Simulation summary

InZn₂Sc₂ in P4/mbm by DFT-r2SCAN => average Bader volume per Sc atom 12.5 Å³, average Bader volume per Zn atom 21.9 Å³, average Bader volume per In atom 27.7 Å³
Hf₄C₂TeS in P-6m2 by DFT-r2SCAN => average Bader volume per Hf atom 12.8 Å³, average Bader volume per C atom 14.8 Å³, average Bader volume per Te atom 27.3 Å³, average Bader volume per S atom 21.3 Å³
W₃Nb₂Ta in P4/mmm by DFT-r2SCAN => average Bader volume per Ta atom 14.8 Å³, average Bader volume per Nb atom 14.3 Å³, average Bader volume per W atom 19.2 Å³
SnNi₆Ge in P4/mmm by DFT-r2SCAN => average Bader volume per Ni atom 11.2 Å³, average Bader volume per Sn atom 14.6 Å³, average Bader volume per Ge atom 12.5 Å³
Pt3Zn in I4/mmm by DFT-r2SCAN => average Bader volume per Pt atom 16.5 Å³, average Bader volume per Zn atom 9.8 Å³
SnRh₂Y₅ in I4/mcm by DFT-r2SCAN => average Bader volume per Y atom 18.9 Å³, average Bader volume per Rh atom 32.0 Å³, average Bader volume per Sn atom 44.5 Å³
C₁₆H₁₀BrNO₄ in P-1 by r2SCAN+rVV10 => average Bader volume per C atom 10.1 Å³, average Bader volume per H atom 6.0 Å³, average Bader volume per O atom 16.4 Å³, average Bader volume per N atom 7.3 Å³, average Bader volume per Br atom 35.1 Å³
half-Heusler InLiGe by DFT-r2SCAN => average Bader volume per Li atom 3.9 Å³, average Bader volume per In atom 27.1 Å³, average Bader volume per Ge atom 32.1 Å³
C₉H₆Cd₂Cl₃N₇ in P2₁ by r2SCAN+rVV10 => average Bader volume per Cd atom 15.7 Å³, average Bader volume per C atom 10.0 Å³, average Bader volume per N atom 13.0 Å³, average Bader volume per H atom 6.3 Å³, average Bader volume per Cl atom 30.4 Å³
Ir₅MgSc₂B₂ in P4/mbm by DFT-r2SCAN => average Bader volume per Sc atom 9.5 Å³, average Bader volume per Mg atom 4.7 Å³, average Bader volume per Ir atom 19.8 Å³, average Bader volume per B atom 6.3 Å³
Co₂U in Fd-3m by DFT-r2SCAN => average Bader volume per U atom 17.7 Å³, average Bader volume per Co atom 11.5 Å³
Y2Ru in P-62m by DFT-r2SCAN => average Bader volume per Y atom 17.7 Å³, average Bader volume per Ru atom 36.2 Å³
Zn₂Au₅Sr₄ in P2/m by DFT-r2SCAN => average Bader volume per Sr atom 19.6 Å³, average Bader volume per Au atom 32.7 Å³, average Bader volume per Zn atom 22.9 Å³
Ga₂Cu₂PtNi₂ in C2/m by DFT-r2SCAN => average Bader volume per Ni atom 11.3 Å³, average Bader volume per Pt atom 19.4 Å³, average Bader volume per Cu atom 11.1 Å³, average Bader volume per Ga atom 11.7 Å³
Sn₃InIr₄Sr₂ in P-4m2 by DFT-r2SCAN => average Bader volume per Sr atom 18.4 Å³, average Bader volume per Ir atom 26.5 Å³, average Bader volume per In atom 18.8 Å³, average Bader volume per Sn atom 20.1 Å³
HgLi₂Rb₃F₈ in P-3m1 by DFT-r2SCAN => average Bader volume per Rb atom 26.0 Å³, average Bader volume per Li atom 2.9 Å³, average Bader volume per Hg atom 15.6 Å³, average Bader volume per F atom 17.3 Å³
calcium monophosphide in P-6m2 by DFT-r2SCAN => average Bader volume per Ca atom 14.5 Å³, average Bader volume per P atom 34.1 Å³
BaSc2F8 in C2 by DFT-r2SCAN => average Bader volume per Ba atom 24.6 Å³, average Bader volume per Sc atom 8.2 Å³, average Bader volume per F atom 15.2 Å³
NiSn2F6 in C2/c by r2SCAN+U => average Bader volume per Ni atom 9.0 Å³, average Bader volume per Sn atom 22.0 Å³, average Bader volume per F atom 14.9 Å³
SrBi2PtO6 in R3 by DFT-r2SCAN => average Bader volume per Sr atom 15.9 Å³, average Bader volume per Bi atom 19.8 Å³, average Bader volume per Pt atom 13.2 Å³, average Bader volume per O atom 13.7 Å³
RuAsSe in P2₁/c by DFT-r2SCAN => average Bader volume per Ru atom 15.5 Å³, average Bader volume per As atom 18.2 Å³, average Bader volume per Se atom 19.4 Å³
CoCaGe₃ in Cmmm by DFT-r2SCAN => average Bader volume per Ca atom 13.4 Å³, average Bader volume per Co atom 15.0 Å³, average Bader volume per Ge atom 21.3 Å³
CrNaP₂S₇ in C2 by DFT-r2SCAN => average Bader volume per Na atom 11.4 Å³, average Bader volume per Cr atom 9.9 Å³, average Bader volume per P atom 10.2 Å³, average Bader volume per S atom 29.9 Å³
Ca2Cu7Al in P-4m2 by DFT-r2SCAN => average Bader volume per Ca atom 13.5 Å³, average Bader volume per Cu atom 17.9 Å³, average Bader volume per Al atom 11.4 Å³
SnAg₄Pd in C2/m by DFT-r2SCAN => average Bader volume per Pd atom 18.1 Å³, average Bader volume per Ag atom 17.2 Å³, average Bader volume per Sn atom 19.2 Å³
MoSi in Cmcm by DFT-r2SCAN => average Bader volume per Mo atom 15.0 Å³, average Bader volume per Si atom 13.1 Å³
Cs₂SeS₄ in C2/m by r2SCAN+rVV10 => average Bader volume per Cs atom 36.7 Å³, average Bader volume per Se atom 26.2 Å³, average Bader volume per S atom 28.0 Å³
V₂Bi₄O₁₁ in Cm by DFT-r2SCAN => average Bader volume per Bi atom 18.7 Å³, average Bader volume per V atom 7.3 Å³, average Bader volume per O atom 13.9 Å³
YNiGe in Pnma by DFT-r2SCAN => average Bader volume per Y atom 14.9 Å³, average Bader volume per Ni atom 16.7 Å³, average Bader volume per Ge atom 21.3 Å³
InCuAu₂ in I-4m2 by DFT-r2SCAN => average Bader volume per Au atom 19.8 Å³, average Bader volume per Cu atom 12.7 Å³, average Bader volume per In atom 15.4 Å³
Y4Al in I4/m by DFT-r2SCAN => average Bader volume per Y atom 27.7 Å³, average Bader volume per Al atom 38.8 Å³
MnPd9Cu2 in P4/mmm by DFT-r2SCAN => average Bader volume per Mn atom 10.6 Å³, average Bader volume per Pd atom 15.5 Å³, average Bader volume per Cu atom 11.2 Å³